Computed values

SnMn$_2$S$_6$ (space group P$\bar{3}$m1) by r²SCAN+rVV10 => unit-cell volume (Z = 1) 179.5 Å³
Al$_2$HfS$_5$ (space group Cmc2$_1$) by r²SCAN+rVV10 => unit-cell volume (32 atoms) 703.7 Å³
Ba$_2$IrO$_4$ (space group I4/mmm) by PET-MAD-S 1.6 (machine-learned potential) => unit-cell volume 214.6 Å³, number of formula units Z 2
InSBr (space group Pmmn) by r²SCAN+rVV10 => unit-cell volume (6 atoms) 156.8 Å³
Y$_2$AgSe (space group R$\bar{3}$m) by r²SCAN+rVV10 => unit-cell volume (hexagonal axes, Z = 3) 299.5 Å³
Pd$_2$AuBi (space group P4/mmm) by r²SCAN+rVV10 => unit-cell volume (4 atoms) 72.16 Å³
tetragonal hafnium oxide by LDA => unit-cell volume (6 atoms) 63.14 Å³
BeSnP2 (space group P-4m2) by r²SCAN+rVV10 => unit-cell volume 79.52 Å³, number of formula units Z 1
AlTaO4 (space group P2/c) by PBE => unit-cell volume 123.8 Å³, number of formula units Z 2, volume per atom 10.32 Å³
L12 NbRh$_3$ by r²SCAN => unit-cell volume (4 atoms) 57.92 Å³
dicopper tin trisulfide (space group Cc) by revPBE+D3 => unit-cell volume 481.7 Å³, number of atoms in the cell 24
La2CSe (space group R-3m) by PBEsol => unit-cell volume (hexagonal axes, Z = 3) 286.2 Å³
YPS (space group Pnma) by r²SCAN+rVV10 => unit-cell volume 475.0 Å³, number of atoms in the cell 24, volume per atom 19.79 Å³
CsNa2P (space group Pmmn) by r²SCAN => unit-cell volume (Z = 2) 254.7 Å³, volume per atom 31.84 Å³
Rb2O (space group Pnma) by r²SCAN => unit-cell volume (Z = 4) 285.2 Å³
KCo2In9 (space group P6/mmm) by optB88-vdW => unit-cell volume 289.3 Å³, number of formula units Z 1, volume per atom 24.11 Å³
CaCo2SiC (space group Cmcm) by r²SCAN => unit-cell volume 258.4 Å³, number of formula units Z 4
Sc$_4$Ni$_2$In$_5$ (space group Pbam) by r²SCAN => unit-cell volume 441.8 Å³, number of atoms in the cell 22
tetragonal copper(I) sulfide by PBEsol+U => unit-cell volume (12 atoms) 169.0 Å³
Cs$_2$YIO$_6$ (space group Fm$\bar{3}$m) by HSE06 => unit-cell volume (Z = 4) 610.8 Å³
hcp lead (space group P6$_3$/mmc) by PET-OMAD-S (machine-learned potential) => unit-cell volume 59.99 Å³, number of atoms in the cell 2
AlGaS$_3$ (space group C2/m) by PBEsol => unit-cell volume (20 atoms) 381.0 Å³
Zr3GaC (space group Cmcm) by HISS => unit-cell volume 352.6 Å³, number of formula units Z 4, volume per atom 17.63 Å³
LuAuSn (space group P6$_3$mc) by PET-OMAD-S (machine-learned potential) => unit-cell volume (6 atoms) 132.6 Å³
NaAu$_3$ZrSe$_2$S$_2$ (space group Cmm2) by LDA => unit-cell volume (Z = 2) 427.1 Å³
B$_2$AsP (space group P$\bar{4}$m2) by r²SCAN => unit-cell volume (4 atoms) 50.53 Å³
Pd2PtC2 (space group C2) by PET-OMat-S (machine-learned potential) => unit-cell volume (Z = 4) 254.5 Å³, volume per atom 12.73 Å³
ScTaGe (space group P4/nmm) by r²SCAN => unit-cell volume (6 atoms) 113.6 Å³
Ta$_2$TiNi$_6$Al$_3$ (space group Immm) by r²SCAN => unit-cell volume 309.5 Å³, number of formula units Z 2, volume per atom 12.90 Å³
Sn$_3$S$_5$Se (space group P3m1) by PBE+D3(BJ) => unit-cell volume (Z = 1) 207.1 Å³
Rb$_5$TlCl$_2$Br$_4$ (space group Cm) by PET-OMat-S (machine-learned potential) => unit-cell volume 974.8 Å³, number of atoms in the cell 24
MnAuNiAl (space group Pmmm) by PBEsol (remark: not the ground state) => unit-cell volume 53.38 Å³, number of formula units Z 1, volume per atom 13.35 Å³